- rhombohedral TiNb₃C₃ (space group R3m, no. 160), (11-20) slab, 7.7 Å slab: r²SCAN ⟨dNN⟩ 2.075 Å, slab thickness between the outermost nuclei 6.239 Å, minimum interatomic distance 1.988 Å
- rhombohedral Ba₂SrW₂O₉ (space group R-3m, no. 166), +3.38% [1-100]/[0001] shear strain: r²SCAN ⟨dNN⟩ 2.067 Å, minimum first-shell coordination distance d_min of Ba 2.746 Å, maximum first-shell Ba–neighbour separation r_max 3.065 Å
- trigonal CdHfN₂ (space group P3m1, no. 156), in the ZnHfN₂ lattice: HSE ⟨dNN⟩ 2.078 Å, mean Cd-site bond distance (CN = 4) 2.170 Å
- hexagonal LiAgRuH₆ (space group P-6m2, no. 187), in the LiInRuH₆ lattice: r²SCAN ⟨dNN⟩ 1.766 Å, mean Ag-site bond distance (CN = 6) 2.568 Å
- In4NP2As (space group Cm), (010) surface, 6.0 Å film: r²SCAN ⟨dNN⟩ 2.342 Å, slab thickness between the outermost nuclei 4.863 Å, minimum interatomic distance 2.076 Å
- tetragonal FeCuO (space group P4/nmm, no. 129), freestanding sheet, layer number N = 1: rVV10 (remark: not the ground state) ⟨dNN⟩ 2.140 Å, geometric thickness (center to center of the outermost atoms) 6.421 Å, lattice parameter along the a axis 2.756 Å
- cinnabar-type mercury telluride, +2% biaxial strain parallel to (11-20), zero out-of-plane strain: HSE ⟨dNN⟩ 2.687 Å, minimum first-shell coordination distance d_min of Hg 2.687 Å, maximum first-shell Hg–neighbour separation r_max 2.689 Å
- orthorhombic Au₂CuSn₃ (space group Cmcm, no. 63), (110) slab, 8.3 Å slab: r²SCAN ⟨dNN⟩ 2.681 Å, slab thickness between the outermost nuclei 7.400 Å, minimum interatomic distance 2.474 Å
- orthorhombic ordered ZrIn₀.₅Al₀.₅ (space group Pmmm, no. 47), (110) slab, 7.5 Å slab: r²SCAN ⟨dNN⟩ 3.016 Å, slab thickness between the outermost nuclei 5.387 Å, minimum interatomic distance 2.993 Å
- orthorhombic ordered GaAs₀.₈Sb₀.₂ (space group Imm2, no. 44), in the Al₅As₄Sb lattice: r²SCAN ⟨dNN⟩ 2.478 Å, mean Ga-site bond distance (CN = 4) 2.503 Å
- orthorhombic SrPdNiGa₅ (space group Imm2, no. 44), +2.25% [100]/[001] shear strain: GGA-PBEsol ⟨dNN⟩ 2.497 Å, minimum first-shell coordination distance d_min of Ni 2.272 Å, maximum first-shell Ni–neighbour separation r_max 2.547 Å
- Sc3Sb2Te, (010) film, about 12 Å thick ({110} on the underlying cubic axes), with Bi for the outermost Sb: GGA-PBEsol ⟨dNN⟩ 2.867 Å, geometric thickness (center to center of the outermost atoms) 10.94 Å, nearest-neighbor distance between a substituted site and the rest of the film 2.963 Å
- Ti3Pd13 (space group P-6m2), on the lattice of Ti3Ni13: GGA-PBEsol ⟨dNN⟩ 2.483 Å, mean Pd-site bond distance (CN = 12) 2.501 Å
- tetragonal Sc₄PtIn₃ (space group P4/mmm, no. 123), (110) slab, 9.1 Å slab: r²SCAN ⟨dNN⟩ 2.958 Å, slab thickness between the outermost nuclei 7.057 Å, minimum interatomic distance 2.629 Å
- trigonal Co₂Ga₂Sn (space group P-3m1, no. 164), (0001) slab, 4.9 Å slab: r²SCAN ⟨dNN⟩ 2.518 Å, slab thickness between the outermost nuclei 3.401 Å, minimum interatomic distance 2.510 Å
- Ti6N6TeS2 (space group P-31m), on the lattice of Zr6N6TeS2: GGA-PBEsol ⟨dNN⟩ 2.171 Å, mean Ti-site bond distance (CN = 4) 2.074 Å
- trigonal CdGeIn₂O₅ (space group P3m1, no. 156), in the CdGeGa₂O₅ lattice: r2SCAN+rVV10 ⟨dNN⟩ 2.162 Å, mean In-site bond distance (CN = 3) 2.008 Å
- monoclinic CdMnSe₂ (space group Cm, no. 8), +1.6% biaxial strain parallel to (001), zero out-of-plane strain: r²SCAN ⟨dNN⟩ 2.591 Å, minimum first-shell coordination distance d_min of Mn 2.558 Å, maximum first-shell Mn–neighbour separation r_max 2.601 Å
- hexagonal LaRhSn (space group P-62m, no. 189), (10-10) slab, 19.3 Å slab: r²SCAN ⟨dNN⟩ 2.867 Å, slab thickness between the outermost nuclei 18.07 Å, minimum interatomic distance 2.678 Å
- tetragonal MgTaNi₂ (space group P4/mmm, no. 123), (110) slab, 8.7 Å slab: r²SCAN ⟨dNN⟩ 2.486 Å, slab thickness between the outermost nuclei 6.580 Å, minimum interatomic distance 2.388 Å
- β′-TiCu₄, +4.5% biaxial strain parallel to (001), zero out-of-plane strain: r²SCAN ⟨dNN⟩ 2.650 Å, minimum first-shell coordination distance d_min of Ti 2.662 Å, maximum first-shell Ti–neighbour separation r_max 2.701 Å
- monoclinic ordered Mg₀.₆Zn₀.₄Te (space group Cm, no. 8), in the Cd₃Zn₂Te₅ lattice: GGA-PBEsol ⟨dNN⟩ 2.689 Å, mean Mg-site bond distance (CN = 4) 2.791 Å
- trigonal CaSbAsO₆ (space group P-31m, no. 162), in the SrSbAsO₆ lattice: r²SCAN ⟨dNN⟩ 1.996 Å, mean Ca-site bond distance (CN = 6) 2.509 Å
- tetragonal MgSnP (space group P4/nmm, no. 129), (100) slab, 8.8 Å slab: r²SCAN ⟨dNN⟩ 2.498 Å, slab thickness between the outermost nuclei 6.801 Å, minimum interatomic distance 2.441 Å